{"compound": "Cr3Si-type Ta₃Pt", "method": "LDA", "remark": "doubtful: it includes the strain energy of another functional's geometry", "E_f [eV per atom]": -0.41}
{"compound": "CsEu(NH₂)₃", "space_group": "C2/c", "method": "r2SCAN", "E_f [eV per atom]": -0.56}
{"compound": "Sn4SSe2Te", "space_group": "R3m", "method": "PET-OMAD-S (machine-learned potential)", "E_f [eV per atom]": -0.40}
{"compound": "SrGe2O5", "space_group": "P-1", "method": "PBE0", "E_f [eV per atom]": -2.12}